Calculated properties

At the r2SCAN+rVV10 level, tetragonal La4YAs5 (I4/m, No. 87) shows a mean Bader basin volume (La) of 22.6 Å³, a mean Bader basin volume (Y) of 16.8 Å³ and a mean Bader basin volume (As) of 35.4 Å³.
At the r2SCAN meta-GGA level, tetragonal Y3ScAu4 (P4/mmm, No. 123) shows a mean Bader basin volume (Y) of 15.5 Å³, a mean Bader basin volume (Sc) of 11.2 Å³ and a mean Bader basin volume (Au) of 29.7 Å³.
At the r2SCAN meta-GGA level, orthorhombic K2IrCl5·H2O (Pnma, No. 62) shows a mean Bader basin volume (K) of 21.6 Å³, a mean Bader basin volume (Ir) of 14.7 Å³, a mean Bader basin volume (O) of 15.8 Å³, a mean Bader basin volume (H) of 2.1 Å³ and a mean Bader basin volume (Cl) of 31.1 Å³.
According to r2SCAN meta-GGA, orthorhombic Ta2VRu3 (Pmma, No. 51) has a mean Bader basin volume (Ta) of 13.4 Å³, a mean Bader basin volume (V) of 9.4 Å³ and a mean Bader basin volume (Ru) of 17.9 Å³.
At the r2SCAN+rVV10 level, BaLaBi2S6 (P21/c) shows a mean Bader basin volume (Ba) of 26.2 Å³, a mean Bader basin volume (La) of 20.3 Å³, a mean Bader basin volume (Bi) of 22.6 Å³ and a mean Bader basin volume (S) of 27.3 Å³.
At the r2SCAN+rVV10 level, orthorhombic C7H6AgNO2 (Pna21, No. 33) shows a mean Bader basin volume (Ag) of 21.4 Å³, a mean Bader basin volume (C) of 10.1 Å³, a mean Bader basin volume (O) of 14.7 Å³, a mean Bader basin volume (N) of 12.5 Å³ and a mean Bader basin volume (H) of 5.4 Å³.
According to r2SCAN meta-GGA, cubic Laves phase PuCo2 has a mean Bader basin volume (Pu) of 18.8 Å³ and a mean Bader basin volume (Co) of 13.4 Å³.
At the r2SCAN meta-GGA level, orthorhombic La3Mg2Pt2AuIn (Amm2, No. 38) shows a mean Bader basin volume (La) of 23.0 Å³, a mean Bader basin volume (Mg) of 8.1 Å³, a mean Bader basin volume (Pt) of 34.6 Å³, a mean Bader basin volume (Au) of 37.8 Å³ and a mean Bader basin volume (In) of 25.3 Å³.
According to r2SCAN+rVV10, KCeZnSe3 (Cmcm) has a mean Bader basin volume (K) of 21.9 Å³, a mean Bader basin volume (Ce) of 20.8 Å³, a mean Bader basin volume (Zn) of 14.7 Å³ and a mean Bader basin volume (Se) of 37.8 Å³.
At the r2SCAN+rVV10 level, C8H5BrCl3N3 (P21/m) shows a mean Bader basin volume (C) of 8.8 Å³, a mean Bader basin volume (H) of 6.4 Å³, a mean Bader basin volume (N) of 13.0 Å³, a mean Bader basin volume (Br) of 33.4 Å³ and a mean Bader basin volume (Cl) of 29.3 Å³.
At the r2SCAN meta-GGA level, Y6ScIn2 (C2/m) shows a mean Bader basin volume (Y) of 27.5 Å³, a mean Bader basin volume (Sc) of 19.7 Å³ and a mean Bader basin volume (In) of 40.0 Å³.
According to r2SCAN meta-GGA, monoclinic Na5Hf2F13 (C2/m, No. 12) has a mean Bader basin volume (Na) of 8.2 Å³, a mean Bader basin volume (Hf) of 9.6 Å³ and a mean Bader basin volume (F) of 15.2 Å³.
According to r2SCAN meta-GGA, tetragonal MgIr2Al (P4/mmm, No. 123) has a mean Bader basin volume (Mg) of 4.7 Å³, a mean Bader basin volume (Ir) of 23.5 Å³ and a mean Bader basin volume (Al) of 4.2 Å³.
At the r2SCAN meta-GGA level, monoclinic RbRa4O5 (C2/m, No. 12) shows a mean Bader basin volume (Rb) of 25.6 Å³, a mean Bader basin volume (Ra) of 28.8 Å³ and a mean Bader basin volume (O) of 18.3 Å³.
According to r2SCAN+U, Cs3Y3PuO8 (R-3m) has a mean Bader basin volume (Cs) of 31.5 Å³, a mean Bader basin volume (Y) of 13.2 Å³, a mean Bader basin volume (Pu) of 16.5 Å³ and a mean Bader basin volume (O) of 17.1 Å³.
According to r2SCAN+U, Fe(SeO4)F (C2/c) has a mean Bader basin volume (Fe) of 7.4 Å³, a mean Bader basin volume (Se) of 8.0 Å³, a mean Bader basin volume (O) of 15.1 Å³ and a mean Bader basin volume (F) of 14.2 Å³.
According to r2SCAN meta-GGA, FeNi5Al6 (Cmmm) has a mean Bader basin volume (Fe) of 18.7 Å³, a mean Bader basin volume (Ni) of 17.6 Å³ and a mean Bader basin volume (Al) of 5.8 Å³.
According to r2SCAN meta-GGA, NdCoIn5 (P4/mmm) has a mean Bader basin volume (Nd) of 20.9 Å³, a mean Bader basin volume (Co) of 16.0 Å³ and a mean Bader basin volume (In) of 24.4 Å³.
According to r2SCAN+rVV10, SrMo6Te6 (P-6) has a mean Bader basin volume (Sr) of 19.9 Å³, a mean Bader basin volume (Mo) of 15.3 Å³ and a mean Bader basin volume (Te) of 37.6 Å³.
At the r2SCAN+rVV10 level, C3H7N3O5 (C2/c) shows a mean Bader basin volume (C) of 3.9 Å³, a mean Bader basin volume (H) of 2.0 Å³, a mean Bader basin volume (O) of 17.5 Å³ and a mean Bader basin volume (N) of 12.7 Å³.
According to r2SCAN meta-GGA, tetragonal Ca3Zn2 (P42/mnm, No. 136) has a mean Bader basin volume (Ca) of 19.2 Å³ and a mean Bader basin volume (Zn) of 40.6 Å³.
According to r2SCAN meta-GGA, orthorhombic Be2PN3 (Cmc21, No. 36) has a mean Bader basin volume (Be) of 1.5 Å³, a mean Bader basin volume (P) of 3.3 Å³ and a mean Bader basin volume (N) of 13.5 Å³.
According to r2SCAN+U, K2SrMnF6 (P21/c) has a mean Bader basin volume (K) of 19.6 Å³, a mean Bader basin volume (Sr) of 16.7 Å³, a mean Bader basin volume (Mn) of 10.0 Å³ and a mean Bader basin volume (F) of 16.9 Å³.
At the r2SCAN+rVV10 level, monoclinic C5H12ClN3O2 (P21, No. 4) shows a mean Bader basin volume (C) of 6.7 Å³, a mean Bader basin volume (H) of 4.1 Å³, a mean Bader basin volume (O) of 17.3 Å³, a mean Bader basin volume (N) of 14.6 Å³ and a mean Bader basin volume (Cl) of 31.8 Å³.
At the r2SCAN meta-GGA level, trigonal Sc3CSbN (P-3m1, No. 164) shows a mean Bader basin volume (Sc) of 10.2 Å³, a mean Bader basin volume (C) of 17.5 Å³, a mean Bader basin volume (Sb) of 31.2 Å³ and a mean Bader basin volume (N) of 15.4 Å³.
At the r2SCAN meta-GGA level, Mg4Pd3Au2 (C2/m) shows a mean Bader basin volume (Mg) of 5.6 Å³, a mean Bader basin volume (Pd) of 23.4 Å³ and a mean Bader basin volume (Au) of 27.2 Å³.
At the r2SCAN+rVV10 level, tetragonal Rb2SeBr2Cl4 (I4/mmm, No. 139) shows a mean Bader basin volume (Rb) of 27.5 Å³, a mean Bader basin volume (Se) of 14.0 Å³, a mean Bader basin volume (Br) of 34.5 Å³ and a mean Bader basin volume (Cl) of 30.2 Å³.
According to r2SCAN+U+rVV10, trigonal KVSbI6 (P312, No. 149) has a mean Bader basin volume (K) of 22.5 Å³, a mean Bader basin volume (V) of 13.5 Å³, a mean Bader basin volume (Sb) of 23.2 Å³ and a mean Bader basin volume (I) of 50.6 Å³.
At the r2SCAN meta-GGA level, orthorhombic Ti6FeZn5 (Immm, No. 71) shows a mean Bader basin volume (Ti) of 11.6 Å³, a mean Bader basin volume (Fe) of 19.0 Å³ and a mean Bader basin volume (Zn) of 18.4 Å³.
According to r2SCAN meta-GGA, monoclinic Sc6SnSe3 (P21/m, No. 11) has a mean Bader basin volume (Sc) of 15.5 Å³, a mean Bader basin volume (Sn) of 38.1 Å³ and a mean Bader basin volume (Se) of 31.3 Å³.
According to r2SCAN+rVV10, UCl3·7H2O (P-1) has a mean Bader basin volume (U) of 18.6 Å³, a mean Bader basin volume (O) of 16.9 Å³, a mean Bader basin volume (H) of 2.1 Å³ and a mean Bader basin volume (Cl) of 31.8 Å³.
According to r2SCAN meta-GGA, Ba6H8S (R-3) has a mean Bader basin volume (Ba) of 31.4 Å³, a mean Bader basin volume (H) of 16.7 Å³ and a mean Bader basin volume (S) of 35.6 Å³.